Computed values

r2SCAN meta-GGA predicts that Ga2AlB2As5 in R3m has a unit cell volume (hexagonal axes) of 572.5 Å³ and a number of formula units Z of 3.
Stillinger-Weber (force field) gives Cd6S5Te in C2, no. 5 a cell volume of 629.2 Å³, a number of atoms in the cell of 24 and a volume per atom of 26.21 Å³.
SevenNet-0+D3(BJ) (machine-learned potential) predicts that lithium metastannate (Li2SnO3) in Cmc2_1, no. 36 has a unit cell volume (24 atoms) of 287.9 Å³.
r2SCAN+rVV10 gives AlBSF4 in P-1 a volume of the conventional unit cell of 961.1 Å³, a number of atoms in the cell of 70 and a volume per atom of 13.73 Å³.
PET-OMATPES (a learned potential that was trained on r2SCAN), at its own relaxed structure and not DFT's gives Ruddlesden-Popper Sr2TiO4 in I4/mmm a unit cell volume of 191.1 Å³, a number of atoms in the cell of 14 and a volume per atom of 13.65 Å³.
GGA-PBEsol predicts that barium bismuth oxide (BaBiO3) in Pm-3m, no. 221 has a unit cell volume of 82.71 Å³, a number of formula units Z of 1 and a volume per atom of 16.54 Å³.
GGA-PBE predicts that K2MnCrO4 in I-4, no. 82 has a volume of the unit cell of 260.3 Å³, a number of atoms in the cell of 16 and a volume per atom of 16.27 Å³.
r2SCAN meta-GGA gives Ba4LaO5 in I4, no. 79 a cell volume (20 atoms) of 405.1 Å³ and a volume per atom of 20.26 Å³.
DFT-LDA predicts that aluminium (Al) has a cell volume of 63.54 Å³ and a number of atoms in the cell of 4.
r2SCAN meta-GGA gives KHgSb in P6_3/mmc, no. 194 a volume of the conventional unit cell (Z = 2) of 208.0 Å³.
PBEsol+D3 predicts that Cd4SeTe3 in Pm, no. 6 has a unit cell volume of 254.7 Å³ and a number of formula units Z of 1.
MACE-MPA-0 (machine-learned potential) gives Ba3Sr2SnS6 in C2, no. 5 a cell volume V of 736.8 Å³, a number of atoms in the cell of 24 and a volume per atom of 30.70 Å³.
GGA-PBEsol predicts that CoPtGe2Si2 in R-3m has a volume of the unit cell (hexagonal axes) of 272.5 Å³ and a number of formula units Z of 3.
r2SCAN meta-GGA gives Ca23Hf4GeO32 in Cm, no. 8 a unit cell volume (120 atoms) of 1739 Å³.
PET-MAD-S 1.6 (machine-learned potential) predicts that mercuric hydride (HgH2) in P4_2/mnm, no. 136 has a volume of the conventional unit cell (6 atoms) of 93.65 Å³.
r2SCAN+rVV10 predicts that dicesium carbonate (Cs2CO3) in P2_1/c, no. 14 (remark: it relaxed far from the starting structure) has a unit-cell volume of 486.5 Å³ and a number of formula units Z of 4.